Calculated properties

Task: estimate the r²SCAN result for a neutral zirconium vacancy (VZr) in HfZrO4 (Cmmm) (zirconium-rich environment).
Answer: formation energy E_f 16.7 eV

Task: estimate the r²SCAN result for a neutral hafnium-on-titanium antisite (HfTi) in MgHfTi2O7 (C2) (33-atom supercell, elemental reference states).
Answer: formation energy E_f -0.5 eV

Q: What does GGA-PBEsol give for a neutral bismuth vacancy (VBi) in Ca5Bi3O12 (P-62m) (40-atom supercell, elemental reference states) (remark: doubtful: the cell isn't fully relaxed)?
A: The formation energy E_f is 6.8 eV.

Task: estimate the SCAN+rVV10 result for a neutral carbon interstitial defect (C_{i}) in Hf6VSb2 (P31m) (27-atom supercell, elemental reference states) (remark: doubtful: it includes the strain energy of another functional's geometry).
Answer: formation energy E_f -1.2 eV

Task: estimate the r²SCAN result for a neutral strontium-on-platinum antisite (SrPt) (4-fold site) in Sr2Pt3PdSi4 (P-4m2) (30-atom supercell, elemental reference states).
Answer: formation energy E_f 3.4 eV

Q: What does r²SCAN give for a neutral arsenic vacancy (VAs) in chalcopyrite BeSiAs2 (arsenic-rich environment)?
A: The formation energy E_f is 3.5 eV.

Task: estimate the TM result for a neutral oxygen interstitial defect (O_{i}) in TiMoS3Se (R3m) (24-atom supercell, elemental reference states) (remark: doubtful: it includes the strain energy of another functional's geometry).
Answer: formation energy E_f -1.7 eV

Task: estimate the AM05 result for a neutral mercury vacancy (VHg) (site 2 of 3) in Cd2Hg3ZnSe6 (P3m1) (36-atom supercell, elemental reference states) (remark: doubtful: it includes the strain energy of another functional's geometry).
Answer: formation energy E_f 2.2 eV